LDA run on VNb2S3 [R32, No. 155] finished: volume of the conventional unit cell (hexagonal axes, Z = 3) = 255.8 Å³
PET-OMAD-S (machine-learned potential) run on Ga4BN2As3 [R3m, No. 160] finished: volume of the conventional unit cell (hexagonal axes, Z = 3) = 502.0 Å³
r2SCAN run on Zr2N [P42/mnm, No. 136] finished: volume of the conventional unit cell = 96.84 Å³, number of atoms in the cell = 6
r2SCAN run on CuPd5Ni4 [P4/m, No. 83] finished: volume of the conventional unit cell = 129.9 Å³, number of formula units Z = 1
r2SCAN run on Cu2Ru3Mo [P4/mmm, No. 123] finished: volume of the conventional unit cell (6 atoms) = 80.02 Å³
PBEsol run on Ge3ZrTi2O9 [P4/mmm, No. 123] finished: volume of the conventional unit cell (15 atoms) = 182.3 Å³, volume per atom = 12.15 Å³
r2SCAN+U run on yttrium manganate (YMnO3) [P63cm, No. 185] finished: volume of the conventional unit cell (30 atoms) = 373.5 Å³
PBE run on AlAgRhRu [F-43m, No. 216] finished: volume of the conventional unit cell = 236.3 Å³, number of atoms in the cell = 16, volume per atom = 14.77 Å³